Simulation summary

Formula & Space group & Functional & Result \\
\hline
Cs$_2$Au$_5$In$_8$ & No. 166 & r2SCAN & conventional cell volume (hexagonal axes) 1342 Å³; number of atoms in the cell 45; volume per atom 29.82 Å³ \\
La$_5$YMg$_6$ & No. 65 & r2SCAN & conventional cell volume (24 atoms) 741.1 Å³; volume per atom 30.88 Å³ \\
Na$_3$CeRh$_2$S$_6$ & No. 12 & r2SCAN & conventional cell volume 470.4 Å³; number of atoms in the cell 24 \\
Zr$_2$Ni$_7$ & No. 12 & r2SCAN & conventional cell volume (Z = 2) 227.3 Å³ \\
Li$_2$MgZnAs$_2$ & No. 115 & HSE06 & conventional cell volume (6 atoms) 110.9 Å³ \\
BaLiMg$_2$ & No. 123 & PBEsol & conventional cell volume (4 atoms) 125.8 Å³ \\
Ca$_3$Zn$_8$Ga$_3$ & No. 71 & r2SCAN & conventional cell volume (28 atoms) 516.0 Å³; volume per atom 18.43 Å³ \\
GaIn$_3$N$_4$ & No. 156 & PET-OMAD-S (machine-learned potential) & conventional cell volume 116.0 Å³; number of formula units Z 1; volume per atom 14.50 Å³ \\
CaMn(CO$_3$)$_2$ & No. 148 & r2SCAN & conventional cell volume (hexagonal axes, Z = 3) 335.7 Å³ \\
YScZnIn & No. 129 & PBEsol & conventional cell volume 174.3 Å³; number of formula units Z 2 \\
α-NaFeO$_2$ & No. 166 & r2SCAN & conventional cell volume (hexagonal axes) 126.4 Å³; number of formula units Z 3 \\
chalcopyrite CuGaSe$_2$ & - & r2SCAN & conventional cell volume 349.4 Å³; number of atoms in the cell 16 \\
SrCaSb2O4Cl2 & Amm2 & LDA & conventional cell volume (20 atoms) 342.5 Å³ \\
Tb$_2$Pt$_9$Ge$_3$ & No. 15 & r2SCAN & conventional cell volume 939.7 Å³; number of atoms in the cell 56 \\
double perovskite Ba$_2$ScNbO$_6$ & - & r2SCAN & conventional cell volume 558.8 Å³; number of atoms in the cell 40 \\
La$_2$Zr$_3$SnSi$_3$ & No. 4 & r2SCAN & conventional cell volume (18 atoms) 413.5 Å³ \\
MnAsTe$_3$ & No. 12 & rev-vdW-DF2 & conventional cell volume 545.2 Å³; number of formula units Z 4 \\
C$_5$H$_{13}$Cl$_3$N$_2$Zn & No. 4 & PET-MAD-S 1.6+D3(BJ) (machine-learned potential) & conventional cell volume 516.7 Å³; number of formula units Z 2 \\
Cs3PtC2 & P-31m & PBEsol & conventional cell volume (12 atoms) 431.8 Å³ \\
Fe3Pt & P4/mmm & PET-OMat-S (machine-learned potential) & conventional cell volume (4 atoms) 51.79 Å³ \\
Pb4Sn2S2Te3Se & C2 & HSE06 & conventional cell volume (24 atoms) 734.7 Å³ \\
Ba$_2$BiNbO$_6$ & No. 225 & MACE-MPA-0 (machine-learned potential) & conventional cell volume 664.1 Å³; number of formula units Z 4; volume per atom 16.60 Å³ \\
LaY$_2$ScP$_4$ & No. 74 & PBEsol & conventional cell volume (Z = 4) 713.8 Å³; volume per atom 22.31 Å³ \\
Ti$_2$BN & No. 63 & HSE06 & conventional cell volume (Z = 4) 159.1 Å³; volume per atom 9.942 Å³ \\